Computed values

At the r2SCAN meta-GGA level, RuMgNd4 [F-43m] shows a density of states at the Fermi level of 0.89 per eV per atom.
According to r2SCAN meta-GGA, CuSc2Si3 [Fmmm] has a density of states at the Fermi level of 0.29 per eV per atom.
At the r2SCAN meta-GGA level, Ta2Rh3Pt3 [Pmmm] shows a density of states at the Fermi level of 0.48 per eV per atom.
According to r2SCAN meta-GGA, InAgLaSr [F-43m] has a density of states at the Fermi level of 0.82 per eV per atom.
According to r2SCAN meta-GGA, Ti2Nb6Rh [C2/m] has a density of states at the Fermi level of 1.17 per eV per atom.
According to r2SCAN meta-GGA, InPt4La [F-43m] has a density of states at the Fermi level of 0.47 per eV per atom.
According to r2SCAN meta-GGA, CaZr2Pd9 [P4/mmm] has a density of states at the Fermi level of 0.26 per eV per atom.
According to r2SCAN meta-GGA, Cr8W [I4/mmm] has a density of states at the Fermi level of 0.15 per eV per atom.